With SevenNet-l3i5 (machine-learned potential), we obtain for Ba2ZrSnO6 (P4/mmm) a unit cell volume of 150.4 Å³, a number of formula units Z of 1 and a volume per atom of 15.04 Å³.
With r2SCAN, we obtain for rhombohedral FeLaO3 (R-3c) a conventional cell volume (hexagonal axes) of 366.5 Å³ and a number of atoms in the cell of 30.
With PBE, we obtain for Y2MgTe4 (P-6m2) a unit cell volume of 285.5 Å³ and a number of atoms in the cell of 7.
With PBE, we obtain for AgNi2MgGe2 (Pmn21) a cell volume V of 184.1 Å³ and a number of formula units Z of 2.
With PET-OMat-S (machine-learned potential), we obtain for MgSiAs2 (Pna21) a cell volume V of 387.3 Å³ and a number of atoms in the cell of 16.
Calculations on CaPdPb (Pnma) with r2SCAN yield a volume of the unit cell (Z = 4) of 285.6 Å³.
With PET-OMat-S (machine-learned potential), we obtain for Bi4La4Cs4SeS (Cmmm) a unit cell volume of 1281 Å³ and a number of formula units Z of 2.
With rVV10, we obtain for MnTi2Se3S3 (Cm) a unit cell volume (18 atoms) of 371.0 Å³ and a volume per atom of 20.61 Å³.
With PBEsol, we obtain for CmSe2 (Fm-3m) a unit cell volume (12 atoms) of 308.4 Å³.
Calculations on Mg2SiTeSe3 (Cm) with r2SCAN yield a cell volume V (Z = 2) of 404.9 Å³.
Calculations on LiSrMgGaS4 (I-4) with r2SCAN yield a cell volume (16 atoms) of 345.4 Å³ and a volume per atom of 21.59 Å³.
Calculations on AlGaMgGe (R3m) with r2SCAN yield a cell volume V (hexagonal axes, Z = 3) of 245.9 Å³.
With r2SCAN, we obtain for Cr3Ti2Ge4 (Pnma) a cell volume (Z = 4) of 544.3 Å³.
Calculations on BiSc2As (R-3m) with r2SCAN yield a volume of the conventional unit cell (hexagonal axes, 12 atoms) of 283.2 Å³ and a volume per atom of 23.60 Å³.
Calculations on L12 Pt3Hf (Pm-3m) with vdW-DF2 yield a unit cell volume (Z = 1) of 71.36 Å³ and a volume per atom of 17.84 Å³.
Calculations on TiNaNBr (R3m) with MACE-MPA-0 (machine-learned potential) yield a volume of the unit cell (hexagonal axes, 12 atoms) of 200.0 Å³.
With vdW-DF-cx, we obtain for SnHfS4 (P-3m1) a unit-cell volume (Z = 1) of 132.1 Å³.
With PBEsol, we obtain for HgZn3S3Se (Pm) a cell volume V of 170.8 Å³ and a number of formula units Z of 1.
Calculations on ZnMg5Se6 (Cmmm) with r2SCAN yield a conventional cell volume (Z = 2) of 483.6 Å³.
Calculations on KCsS (F-43m) with mBEEF yield a cell volume V of 491.2 Å³ and a number of formula units Z of 4.
Calculations on SnZrO4 (I41/amd) with PBE yield a unit cell volume of 324.1 Å³ and a number of atoms in the cell of 24.
Calculations on MnW3Ta2 (R-3m) with r2SCAN yield a unit-cell volume (hexagonal axes, Z = 3) of 296.7 Å³.
With r2SCAN, we obtain for Cs2YbCl4 (I4/mmm) a conventional cell volume (Z = 2) of 487.5 Å³ and a volume per atom of 34.82 Å³.
With SevenNet-l3i5 (machine-learned potential), we obtain for FeScLa2O6 (P4/mmm) a unit-cell volume (10 atoms) of 128.6 Å³.
With r2SCAN, we obtain for Ti6Sc5Mg7S24 (P-3m1) a unit cell volume of 865.2 Å³ and a number of formula units Z of 1.
With r²SCAN+rVV10, we obtain for Tl5V2Cl9 (F222) a volume of the unit cell of 1737 Å³ and a number of formula units Z of 4.
With GFN1-xTB (tight binding), we obtain for Al3PAs2 (P3m1) a unit cell volume of 129.1 Å³ and a number of formula units Z of 1.
Calculations on SnHf2Se6 (P-3m1) with PBE+D3(BJ) yield a unit cell volume (Z = 1) of 222.9 Å³.
With r2SCAN, we obtain for HgPbSTe (R3m) a cell volume V (hexagonal axes, 12 atoms) of 391.2 Å³.
Calculations on Ir2Ho2Si (C2/c) with r2SCAN yield a cell volume (Z = 4) of 387.4 Å³ and a volume per atom of 19.37 Å³.
Calculations on RaCoO3 (P63/mmc) with r²SCAN+U yield a volume of the conventional unit cell of 140.2 Å³ and a number of formula units Z of 2.
With HSEsol+SOC, we obtain for Zr3TiC (Pm-3m) a cell volume (5 atoms) of 92.32 Å³.